Simulation summary

We ran r²SCAN on PdAu3F9 [Cc] and found that its E_coh per atom is 2.79 eV per atom, its density of states at the Fermi level is 0.07 per eV per atom, its bare Sommerfeld coefficient is 2.2 mJ/(mol K²), its density ρ is 7.11 g/cm3 and its ΔHf (incl. SOC) is -1.080 eV per atom.
We ran r2SCAN+U on Cs3NaPu2Br9 [P-3m1] and found that its hull distance is 0.0 meV atom⁻¹, its density of states at the Fermi level is 0.44 per eV per atom, its bare Sommerfeld coefficient is 15.6 mJ/(mol K²), its density ρ is 4.58 g/cm3 and its D(EF) with spin-orbit interaction is 0.49 per eV per atom.
We ran r²SCAN on Ba2Pt3AgZn4 [P-4m2] and found that its hull distance is 27 meV atom⁻¹, its E_coh per atom is 3.59 eV per atom, its density of states at the Fermi level is 0.36 per eV per atom, its bare Sommerfeld coefficient is 8.4 mJ/(mol K²), its density ρ is 9.64 g/cm3 and its ΔHf (incl. SOC) is -0.570 eV per atom.
We ran r²SCAN on Sr3Pd4Al7 [C2/m] and found that its hull distance is 78 meV atom⁻¹, its E_coh per atom is 3.98 eV per atom, its density of states at the Fermi level is 0.41 per eV per atom, its bare Sommerfeld coefficient is 13.7 mJ/(mol K²) and its density ρ is 4.91 g/cm3.
When AlPO4 (hexagonal, P3121) is measured, the standard entropy is 90.8 J/(mol K) (298 K). When AlPO4 [I-4] is calculated with PET-OMAD-S (machine-learned potential), the 298.15 K entropy is 98.34 J/(mol K).
We ran PBEsol+DMFT on VIrGa (10-10) [P-62m] (12.4 Å slab) (remark: doubtful: the result may owe much to the strain of another method's geometry) and found that its electronic heat capacity coefficient is 9.000 mJ/(mol K²).
When a-S-Se-Ge (24 at.% Se and 18 at.% Ge, balance S) is calculated with r2SCAN+rVV10 (remark: a learned potential made the glass), the S_vib at T = 300 K is 4.14 k_B per atom and the phonon zero-point energy is 38.5 meV atom⁻¹.
When SrMnP [P4/nmm] (3 GPa) is calculated with PBEsol+DMFT, the electronic heat capacity coefficient is 28.575 mJ/(mol K²).
We ran r²SCAN on Y2Au6Al [P-3m1] and found that its hull distance is 57 meV atom⁻¹, its E_coh per atom is 4.30 eV per atom, its density of states at the Fermi level is 0.37 per eV per atom, its bare Sommerfeld coefficient is 7.83 mJ/(mol K²), its density ρ is 12.79 g/cm3 and its ΔHf (incl. SOC) is -0.714 eV per atom.
When K2ZrO3 [Cmc21] is calculated with r2SCAN+rVV10, harmonic, at constant volume, the harmonic heat capacity CV at 298 K (r2SCAN) is 125.4 J/(mol K).
We ran r²SCAN on ordered Mg7In0.5Al0.5 [P4/mmm] and found that its hull distance is 18 meV atom⁻¹, its E_coh per atom is 1.88 eV per atom, its density of states at the Fermi level is 0.40 per eV per atom, its bare Sommerfeld coefficient is 7.52 mJ/(mol K²) and its density ρ is 2.27 g/cm3.
When ZrNb3Ru4 [Pmmm] is calculated with r²SCAN, the hull distance is 81 meV atom⁻¹, the E_coh per atom is 6.60 eV per atom, the density of states at the Fermi level is 1.05 per eV per atom, the bare Sommerfeld coefficient is 19.68 mJ/(mol K²) and the density ρ is 9.93 g/cm3.
When CuCo3Pd2Se8 [R3m] is calculated with r²SCAN, the hull distance is 16 meV atom⁻¹, the E_coh per atom is 3.67 eV per atom, the density of states at the Fermi level is 0.49 per eV per atom, the bare Sommerfeld coefficient is 16.1 mJ/(mol K²) and the density ρ is 6.93 g/cm3.
When MoIr [P4/mmm] is calculated with PET-OMAD-S (machine-learned potential), the lowest optical-branch frequency at the BZ center (negative for an imaginary mode) is 144.2 cm^-1, the αV/3 (300 K) is 7.441 10⁻⁶/K, the CTE perpendicular to c at 300 K is 6.126 10⁻⁶/K, the c-axis coefficient of thermal expansion (CTE) at 300 K is 10.07 10⁻⁶/K, the thermodynamic Grüneisen parameter γth at 300 K is 2.493 and the isobaric heat capacity at 300 K is 48.40 J/(mol K).
When SnS2 (hexagonal, P-3m1) is measured, the standard entropy is 87.4 J/(mol K) (298.15 K). When SnS2 [Fd-3m] is calculated with r²SCAN, the lattice vibrational entropy at 50 K is 8.7 J/(mol K), the lattice vibrational entropy at 100 K is 26.7 J/(mol K), the lattice vibrational entropy at 200 K is 61.8 J/(mol K), the lattice vibrational entropy at 298 K is 87.6 J/(mol K), the lattice vibrational entropy at 600 K is 137.1 J/(mol K) and the lattice vibrational entropy at 1000 K is 174.9 J/(mol K).
We ran r²SCAN on Ti5Nb2Co2Zn [P4/mbm] and found that its hull distance is 110 meV atom⁻¹, its E_coh per atom is 4.83 eV per atom, its density of states at the Fermi level is 0.73 per eV per atom, its bare Sommerfeld coefficient is 17.1 mJ/(mol K²) and its density ρ is 6.41 g/cm3.
When Sc2YN3 [Pmmn] is calculated with r²SCAN, the lowest optical-branch frequency at the BZ center (negative for an imaginary mode) is 126.0 cm^-1, the αV/3 (300 K) is 8.340 10⁻⁶/K, the thermodynamic Grüneisen parameter γth at 300 K is 1.871, the isobaric heat capacity at 300 K is 119.46 J/(mol K) and the 298.15 K entropy is 106.98 J/(mol K).
When Sr7Y6SF30 [R-3] is calculated with r²SCAN, the molar heat capacity at constant volume at 50 K is 176 J/(mol K), the molar heat capacity at constant volume at 100 K is 488 J/(mol K), the molar heat capacity at constant volume at 200 K is 840 J/(mol K), the molar heat capacity at constant volume at 298 K is 964 J/(mol K), the molar heat capacity at constant volume at 600 K is 1060 J/(mol K) and the molar heat capacity at constant volume at 1000 K is 1082 J/(mol K).
When Ti4Rh5Zn [P4/mmm] is calculated with r²SCAN, the hull distance is 38 meV atom⁻¹, the E_coh per atom is 5.53 eV per atom, the density of states at the Fermi level is 0.83 per eV per atom, the bare Sommerfeld coefficient is 19.6 mJ/(mol K²) and the density ρ is 8.86 g/cm3.
When YNiAuIn [F-43m] is calculated with r²SCAN, the hull distance is 156 meV atom⁻¹, the E_coh per atom is 4.15 eV per atom, the density of states at the Fermi level is 0.57 per eV per atom, the bare Sommerfeld coefficient is 5.40 mJ/(mol K²), the density ρ is 10.01 g/cm3 and the ΔHf (incl. SOC) is -0.514 eV per atom.
We ran r²SCAN on Y2AgGa2 [P4/mbm] and found that its hull distance is 44 meV atom⁻¹, its E_coh per atom is 3.96 eV per atom, its density of states at the Fermi level is 0.66 per eV per atom, its bare Sommerfeld coefficient is 7.80 mJ/(mol K²) and its density ρ is 6.43 g/cm3.
When ordered TlTe0.5S1.5 [Pnma] is calculated with r2SCAN+rVV10, the lattice vibrational entropy at 50 K is 32.1 J/(mol K), the lattice vibrational entropy at 100 K is 64.8 J/(mol K), the lattice vibrational entropy at 200 K is 108.0 J/(mol K), the lattice vibrational entropy at 298 K is 135.9 J/(mol K), the lattice vibrational entropy at 600 K is 186.9 J/(mol K) and the lattice vibrational entropy at 1000 K is 224.7 J/(mol K).
When Ba2(CO3)F2 [Pbcn] is calculated with r²SCAN, the lattice vibrational entropy at 50 K is 21.6 J/(mol K), the lattice vibrational entropy at 100 K is 69.6 J/(mol K), the lattice vibrational entropy at 200 K is 150.4 J/(mol K), the lattice vibrational entropy at 298 K is 208.0 J/(mol K), the lattice vibrational entropy at 600 K is 324.0 J/(mol K) and the lattice vibrational entropy at 1000 K is 418.4 J/(mol K).
We ran r²SCAN on WCoSi [Pnma] and found that its hull distance is 85 meV atom⁻¹, its E_coh per atom is 6.09 eV per atom, its density of states at the Fermi level is 0.47 per eV per atom, its bare Sommerfeld coefficient is 3.33 mJ/(mol K²), its density ρ is 12.13 g/cm3 and its ΔHf (incl. SOC) is -0.289 eV per atom.